Computed values

Formula & Space group & System & Method & Result \\
\hline
BaCuO$_2$(O$_2$) & P$\bar{1}$, no. 2 & (100) slab, outermost layer O, subsurface O and O & r2SCAN & perpendicular relaxation of the outermost oxygen atoms away from the slab's central plane -0.28 Å \\
RbVP2S7 & C2 & (001) surface, ending in half a plane of Rb over S & r2SCAN+rVV10 & perpendicular relaxation of the outermost rubidium atoms away from the slab's central plane -0.34 Å \\
CaC$_2$O$_4$ (calcium ethanedioate) & Pmna, no. 53 & (001) slab, outermost layer CaO, subsurface 2 O & r2SCAN & perpendicular relaxation of the outermost calcium atoms away from the slab's central plane -0.22 Å; perpendicular relaxation of the outermost oxygen atoms away from the slab's central plane -0.07 Å \\
K$_9$Fe$_2$S$_7$(100) surface & P2$_1$3, no. 198 & outermost layer K, subsurface KS & r2SCAN+rVV10 & perpendicular relaxation of the outermost potassium atoms away from the slab's central plane -0.16 Å \\
CuInGa$_4$Se$_8$(001) surface & P$\bar{4}$2m, no. 111 & outermost layer half a layer of Cu, subsurface 2 Se & r2SCAN+rVV10 & perpendicular relaxation of the outermost copper atoms away from the slab's central plane -1.10 Å \\
Sr3(BO3)P & P63/mmc & (10-11) surface, ending in half a plane of P over Sr & r2SCAN & perpendicular relaxation of the outermost phosphorus atoms away from the slab's central plane -0.34 Å \\
LiRhIn2 & Fm-3m & (110) surface, ending in LiRhIn2 over LiRhIn2 & r2SCAN & perpendicular relaxation of the outermost lithium atoms away from the slab's central plane 0.47 Å; perpendicular relaxation of the outermost rhodium atoms away from the slab's central plane -0.16 Å; perpendicular relaxation of the outermost indium atoms away from the slab's central plane 0.07 Å \\
K2PbO2 & P-1 & (010) surface, ending in Pb over K & r2SCAN & perpendicular relaxation of the outermost lead atoms away from the slab's central plane -0.30 Å \\